First-principles data

r2SCAN+rVV10 run on tetragonal Al1 In2 Ti5 in I4/mmm finished: conventional cell volume = 285.3 Å³, number of formula units Z = 2
DFT (r2SCAN) run on tetragonal Al1 Ga2 In2 Sb5 in I-4m2 finished: volume of the unit cell = 628.5 Å³, number of formula units Z = 2
DFT (r2SCAN) run on triclinic H7 N2 O12 P3 Zn4 in P-1 finished: conventional cell volume (Z = 2) = 619.9 Å³
MACE-MPA-0+D3(BJ) (machine-learned potential) run on rhombohedral P1 S3 Zn1 in R-3 finished: conventional cell volume (hexagonal axes, Z = 6) = 583.7 Å³